DFT results

- Ga₁₆PN₁₅ (space group Im3̄m, no. 229): r2SCANh magnetic moment 0.00 μB per formula unit
- Al₅N₄ (space group Cm, no. 8): DFT-r2SCAN magnetic moment per formula unit 0.00 μB
- YAlO3 (space group P63cm): DFT-r2SCAN total magnetic moment 0.00 μB per formula unit
- Al₃U (space group Pm3̄m, no. 221): DFT-HSE06 (remark: not the ground state) magnetic moment 2.88 μB/formula unit
- Bi₂Au₃KCs₂ (space group R3̄m, no. 166): r2SCAN+rVV10 total magnetization 0.00 μB per formula unit
- CoLi₂Si₃ (space group P6₃/mmc, no. 194): DFT-r2SCAN total magnetization 0.00 μB per formula unit
- GdHBrCl (space group P3̄m1, no. 164): r2SCAN+rVV10 magnetic moment 0.00 μB/formula unit
- Au2ReBr6 (space group C2/m): r2SCAN+rVV10 net magnetic moment per f.u. 0.00 μB
- ZnCd₂HgO₄ (space group P1, no. 1): DFT-r2SCAN total spin moment per formula unit 0.00 μB
- Au₂V (space group Immm, no. 71): DFT (LDA) (remark: not the ground state) net magnetic moment per f.u. 1.44 μB
- Zr₂TiS₆ (space group Immm, no. 71): DFT-PBE total spin moment 0.23 μB per formula unit
- C₁₀H₂₄Cu₂N₄O₈ (space group P1̄, no. 2): HSE06+D3(BJ) (remark: not the ground state) total magnetic moment 2.00 μB per formula unit
- Ba₂HoB₂O₆Cl (space group P2₁/m, no. 11): r2SCAN+rVV10 (remark: 4f moments left out) total spin moment per formula unit 0.00 μB
- PdPt2CoNi (space group P4mm): DFT-r2SCAN (remark: another spin order may be lower) net moment 4.01 μB/formula unit
- GaTcV (space group P4/mmm, no. 123): DFT-r2SCAN magnetic moment 0.00 μB per formula unit
- cubic perovskite MnSrO₃: r2SCAN+U+rVV10 net moment per formula unit 0.00 μB